DFT results

r²SCAN gives monoclinic Na<sub>2</sub>LiPdF<sub>6</sub> in P2<sub>1</sub>/c a mean electron effective mass of 26.00 m_e.
r2SCAN+rVV10 with HSE06 band edges gives F-43m CdSe(100) on I4/mmm Sr3Ti2O7(001) a valence offset (film less substrate) of 0.95 eV and a conduction offset (film less substrate) of -1.12 eV.
r²SCAN predicts that tetragonal Fe<sub>6</sub>Sc<sub>2</sub>N in P4/mmm (on the lattice of Fe6Ga2N) has a net magnetic moment of 1.33 μB/atom.
r²SCAN predicts that MgZn3W4O16 in P2 has an electronic permittivity of 4.70, an ionic permittivity of 12.0, a refractive index of 2.17, a birefringence of 0.156, a reflectance below the gap of 0.136 and an electronic polarisability of 34.6 Å³ per formula unit.